Task: estimate the hybrid DFT (HSE06) result for Ca$_2$ZnAs$_2$ (Cmc2$_1$).
Answer: unit cell volume 480.2 Å³ and number of formula units Z 4

Q: What does DFT (r2SCAN) give for Cs$_2$Rh$_3$Hg$_2$Pb$_5$ (P6/mmm)?
A: The volume of the unit cell is 381.1 Å³ and the number of atoms in the cell is 12.

Q: What does mBEEF give for TaW$_2$MoP$_4$ (P$\bar{6}$m2)?
A: The unit cell volume is 115.4 Å³, the number of formula units Z is 1 and the volume per atom is 14.42 Å³.

Q: What does PET-OMat-S (machine-learned potential) give for VNi (P4/mmm)?
A: The unit cell volume (Z = 1) is 23.71 Å³ and the volume per atom is 11.86 Å³.

Q: What does MACE-MPA-0 (machine-learned potential) give for GeCO4 (P1)?
A: The unit-cell volume (Z = 2) is 158.0 Å³.

Q: What does DFT (r2SCAN) give for K$_2$PdClBr$_3$ (Amm2)?
A: The unit cell volume is 457.8 Å³, the number of atoms in the cell is 14 and the volume per atom is 32.70 Å³.

Q: What does DFT (LDA) give for Ir2Ni2Ge3Si (Pm)?
A: The cell volume is 111.4 Å³ and the number of formula units Z is 1.

Q: What does DFT (r2SCAN) give for Ba$_4$Fe$_3$HfO$_{12}$ (R3m)?
A: The cell volume (hexagonal axes) is 804.0 Å³ and the number of formula units Z is 3.

Task: estimate the DFT (PBEsol) result for Sr$_2$Al$_3$GaSe$_8$ (Pm).
Answer: volume of the conventional unit cell 365.4 Å³ and number of formula units Z 1

Task: estimate the DFT (r2SCAN) result for LaFe2Al2B (P4/mmm).
Answer: unit cell volume (Z = 1) 95.40 Å³

Task: estimate the r²SCAN+SOC result for InGaSbAs (P4/nmm).
Answer: unit cell volume 191.3 Å³ and number of atoms in the cell 8

Q: What does r²SCAN+rVV10 give for rhombohedral yttrium oxychloride?
A: The conventional cell volume (hexagonal axes, 18 atoms) is 345.1 Å³.

Q: What does DFT (PBEsol) give for Y$_2$BiSbSe$_6$ (Pm)?
A: The cell volume is 258.4 Å³ and the number of formula units Z is 1.

Task: estimate the DFT (PBEsol) result for Hf$_2$WGa$_3$ (R$\bar{3}$m).
Answer: cell volume V (hexagonal axes, Z = 3) 301.9 Å³

Q: What does DFT (PBEsol) give for Ga4Al2AsP5 (P1)?
A: The conventional cell volume is 247.2 Å³, the number of atoms in the cell is 12 and the volume per atom is 20.60 Å³.

Q: What does r²SCAN+rVV10 give for BiTa$_2$TeSe$_3$ (R3m)?
A: The unit cell volume (hexagonal axes, 21 atoms) is 507.4 Å³ and the volume per atom is 24.16 Å³.

Task: estimate the MACE-MPA-0 (machine-learned potential) result for ZrSiNbN3 (P3m1).
Answer: conventional cell volume 63.03 Å³ and number of atoms in the cell 6

Q: What does DFT (r2SCAN) give for K$_2$AcBiSe$_4$ (P2/m)?
A: The unit-cell volume (8 atoms) is 261.2 Å³ and the volume per atom is 32.65 Å³.

Q: What does rev-vdW-DF2 give for WTa$_3$SeTe$_7$ (Pm)?
A: The volume of the unit cell is 307.7 Å³ and the number of formula units Z is 1.

Q: What does OFR2 give for B2 IrAl (Pm-3m)?
A: The cell volume V is 26.70 Å³, the number of atoms in the cell is 2 and the volume per atom is 13.35 Å³.

Q: What does DFT (r2SCAN) give for TiNb$_2$CoCu$_6$ (P4mm)?
A: The cell volume (10 atoms) is 131.8 Å³.

Task: estimate the DFT (LDA) result for KCdF$_2$Br (P4/mmm).
Answer: unit-cell volume 104.6 Å³ and number of formula units Z 1

Q: What does DFT (r2SCAN) give for Rb2LaBiS4 (P2/m)?
A: The volume of the conventional unit cell is 238.9 Å³, the number of atoms in the cell is 8 and the volume per atom is 29.87 Å³.

Q: What does DFT (PBEsol) give for MgZnV$_2$O$_6$ (Amm2)?
A: The unit cell volume (20 atoms) is 277.6 Å³.

Q: What does DFT (r2SCAN) give for RbPtIrF6 (Pmmm)?
A: The unit-cell volume (9 atoms) is 151.4 Å³.

Q: What does r²SCAN+rVV10 give for Na$_3$POS$_3$ (sodium trithiophosphate) (Cmc2$_1$)?
A: The cell volume V is 634.9 Å³ and the number of atoms in the cell is 32.

Q: What does hybrid DFT (HSE06) give for K$_2$TeBr$_6$ (potassium hexabromotellurate) (I4/m)?
A: The unit cell volume (Z = 2) is 642.3 Å³.

Task: estimate the HSE06+D3(BJ) result for C6Cl4O2 (P21/c).
Answer: unit cell volume 408.5 Å³ and number of atoms in the cell 24

Task: estimate the DFT (r2SCAN) result for Li$_6$O(AsO$_4$)Cl (F$\bar{4}$3m).
Answer: volume of the conventional unit cell (52 atoms) 586.6 Å³

Task: estimate the PET-OMAD-S (machine-learned potential) result for Ga$_5$AlP$_6$ (P3m1).
Answer: cell volume V (12 atoms) 242.1 Å³

Task: estimate the DFT (r2SCAN) result for Pd$_2$AgGa (Cmcm).
Answer: unit cell volume 243.2 Å³ and number of atoms in the cell 16

Q: What does CHGNet 0.3.0 (machine-learned potential) give for stishovite (silica)?
A: The cell volume is 48.23 Å³ and the number of atoms in the cell is 6.